* La5Ag2N2 (lanthanum silver nitride) (#46): r2SCAN+rVV10 La 5d electron count per atom (filled states) 1.9, centre of gravity of the occupied La 5d states with respect to the Fermi energy -1.84 eV, La 4f electron count per atom (filled states) 0.2, centre of gravity of the occupied La 4f states with respect to the Fermi energy -2.11 eV, Ag 4d electron count per atom (filled states) 9.7, centre of gravity of the occupied Ag 4d states with respect to the Fermi energy -5.14 eV
* Ba3Te4O11 (P-1): r2SCAN O 2p electron count per atom (filled states) 5.1, normalized first moment of the occupied O 2p projected density of states about the VBM -2.11 eV
* HfFe3Si2 (hafnium iron silicide) (#12): r2SCAN Hf 5d electron count per atom (filled states) 3.2, centre of gravity of the occupied Hf 5d states with respect to the Fermi energy -2.84 eV, Fe 3d electron count per atom (filled states) 6.8, centre of gravity of the occupied Fe 3d states with respect to the Fermi energy -2.72 eV, Si 3p electron count per atom (filled states) 3.1, centre of gravity of the occupied Si 3p states with respect to the Fermi energy -4.08 eV
* intermetallic CaTiIr2Ga (#119): r2SCAN Ti 3d electron count per atom (filled states) 2.8, centre of gravity of the occupied Ti 3d states with respect to the Fermi energy -2.34 eV, Ir 5d electron count per atom (filled states) 8.2, centre of gravity of the occupied Ir 5d states with respect to the Fermi energy -2.94 eV, Ga 4s electron count per atom (filled states) 1.3, centre of gravity of the occupied Ga 4s states with respect to the Fermi energy -7.19 eV